First-principles data

Q: What does DFT (PBEsol) give for bixbyite In2O3 [Ia-3] (+3% biaxial strain in the (111) plane) (remark: doubtful)?
A: The mean clamped-ion dielectric constant is 5.104 and the directionally averaged long-wavelength refractive index is 2.259.
As measured, unstrained In2O3 (Ia-3) has an electronic permittivity of 3.95 and a refractive index of 1.95 (at 1250 nm).

Task: estimate the DFT (PBEsol) result for ilmenite-type CuO3V [R-3, No. 148] (temperature: 300).
Answer: κ_L along the c axis at 300 K from the phonon BTE with PBEsol 2.43 W m⁻¹ K⁻¹

Task: estimate the r2SCAN meta-GGA result for B4C4Nb7 [Immm, No. 71].
Answer: r2SCAN square-wire resistivity ρ (w = 8 nm, T = 300 K, any SOC correction included) 37.4 μΩ·cm, electron transport relaxation time τ_tr at 300 K (Drude model, r2SCAN, incl. any SOC correction) 12.0 fs, phonon contribution to the resistivity at 77 K from Ziman's formula with the r2SCAN functional and any spin-orbit coupling (SOC) correction 2.92 μΩ·cm, ħω_p (r2SCAN, incl. any SOC correction) 3.83 eV, temperature coefficient of the phonon-limited resistivity at 300 K (r2SCAN, with any spin-orbit correction) 0.421 % per K and r2SCAN electrical resistivity anisotropy ratio (max/min, including any SOC correction) 3.24

Task: estimate the SevenNet-l3i5 (machine-learned potential) result for In2SY2 [R-3m, No. 166].
Answer: lowest zone-center optical phonon frequency (negative if imaginary) 38.76 cm⁻¹

Task: estimate the r2SCAN meta-GGA result for FeCoPt2 [Cmmm].
Answer: d ln μ/d ln V of the magnetic moment μ 0.38 and K 222 GPa

Q: What does DFT-LDA give for BiGaNi2O6 [R3, No. 146]?
A: The net magnetic moment μ is 0.20 Bohr magnetons per atom.

Task: estimate the HSE06 hybrid DFT result for NaLiMnSe3 [P21/m].
Answer: calculated bandgap energy 0.00 eV

Q: What does r2SCAN+DMFT at 600 K with a fixed double counting give for FeGa4Ge2La [P4/mmm, No. 123] (double counting: fixed, bands: r2scan, kelvin: 600)?
A: The percentage of magnetic-ion-derived states at the poorer edge of the DMFT gap E_g, reported as 0 if E_g is zero or set by a wide band is 0.00 %.

Task: estimate the r2SCAN meta-GGA result for Al2CGa [P63/mmc, No. 194].
Answer: C33 253.8 GPa, C44 21.57 GPa and VRH Poisson's ratio 0.288

Task: estimate the r2SCAN+rVV10 result for CuScSnTe3 [Pnma].
Answer: calculated bandgap energy 0.46 eV

Q: What does r2SCAN+rVV10 give for K2S7Sb4 [C2/c, No. 15]?
A: The specific heat at constant volume at 298 K is 0.383 J/g·K.

Q: What does r2SCAN meta-GGA give for the (10-11) surface of Zr2Ru3Sb2 [R3m] (ending in Sb over Ru, Zr, Ru, Sb and Ru and, on the other side, ending in Zr over Ru, Sb, Ru, Zr and Ru)?
A: The mean surface excess energy per unit area is 1.95 J/m^2 and the average tensile surface stress (τ_11 + τ_22)/2 is 1.7 N/m.

Task: estimate the r2SCAN+rVV10 result for C3Sb4 [P6/m, No. 175].
Answer: enthalpy of formation 0.69 eV per atom

Q: What does r2SCAN meta-GGA give for CuF12O4P2S2 [Fdd2, No. 43]?
A: The site-projected magnetic moment of Cu is 0.75 Bohr magnetons.

Q: What does r2SCAN+rVV10 give for NbRhS4 [Pmn21]?
A: The CBM effective mass is 1.40 m₀.

Q: What does r2SCAN+rVV10 give for Ba2CdCl6 [P21/c, No. 14]?
A: The number of 5p electrons per barium atom in filled states is 6.0, the occupied Ba 5p band center relative to the valence band maximum is -10.59 eV, the number of 4d electrons per cadmium atom in filled states is 10, the occupied Cd 4d band center relative to the valence band maximum is -6.43 eV, the number of 3p electrons per chlorine atom in filled states is 5.8 and the occupied Cl 3p band center relative to the valence band maximum is -1.23 eV.

Task: estimate the r2SCAN+rVV10 result for As4InTe7 [P-3m1, No. 164].
Answer: V/N 28.3 Å³/atom

Q: What does r2SCAN meta-GGA give for La2P4ScY [P2/m, No. 10]?
A: The product of resistivity and electron mean free path along the least favourable axis is 208 ×10⁻¹⁶ Ω m².

Q: What does r2SCAN meta-GGA give for Ca2RhZn6 [P-3m1, No. 164]?
A: The average Bader volume of Ca is 13.6 Å^3, the average Bader volume of Rh is 24.3 Å^3 and the average Bader volume of Zn is 18.2 Å^3.

Q: What does r2SCAN+U give for BiMn2O5 [Pbam, No. 55]?
A: The energy above the ground-state hull is 0.0 meV/atom, the ρ_calc is 7.08 g/cc and the formation enthalpy with spin-orbit coupling is -1.750 eV per atom.
Experiment gives it a density of 7.133 g/cm³ (pycnometry).

Task: estimate the r2SCAN with HSE06 band edges result for F at the S position (F_S) in AgCdCuS4Si [I-4, No. 82].
Answer: E_ZPL (hole capture, initial charge 0) 1.79 eV, relaxation energy E_rel (hole capture, initial charge 0) 0.77 eV, ⟨ħω⟩ (h⁺ capture, initial q = 0) 18 meV, classical barrier ΔE_b for non-radiative hole capture in the 0 charge state 0.33 eV, PL peak position for radiative hole capture by the 0 charge state 1.01 eV and emission bandwidth at 300 K for hole capture by a center of charge 0 0.48 eV

Task: estimate the r2SCAN meta-GGA result for In2Nb3Zn [P4/mmm, No. 123] (pressurized to 12 GPa).
Answer: V/N 17.0 Å³/atom

Q: What does r2SCAN meta-GGA give for Ag4Au5Mn [P4/mmm, No. 123]?
A: The product of resistivity and electron mean free path along the least favourable axis is 14.4 ×10⁻¹⁶ Ω m².

Task: estimate the r2SCAN+U result for MnNa2O6Si2 [Pnnm, No. 58].
Answer: hole effective mass along [100] 10 m₀ and hole effective mass along c 14 m₀